Computed values

Rb2PtN2 (Immm) by HSE06 hybrid DFT → calculated E_g^dir 2.05 eV